| Crystal | Symmetry | Case | Functional | Result | measured |
|---|---|---|---|---|---|
| LaYO2I2 | Imma | nanosheet, number of layers: 1 | PBE+D3(BJ) | energy of cleavage 0.31 J/m² | - |
| GaSc2N3 | P-3m1 | - | MACE-MPA-0 (machine-learned potential) | cell volume per atom 10.9 Å³ per atom | - |
| rock salt silver chloride | - | temperature: 300, carriers: holes, doping: 19 | derived from HSE06 and from r²SCAN's bands with HSE06's correction to the gap (with spin-orbit coupling) | calculated E_g^SOC 2.36 eV | band gap 3.25 eV |
| Hf2ZnB2 | P-6m2 | - | r2SCAN meta-GGA | mass density 10.70 g/cm^3; decomposition energy (negative if stable) 110 meV atom⁻¹; cohesive energy 5.95 eV atom⁻¹; DOS at the Fermi level 0.49 per eV per atom | - |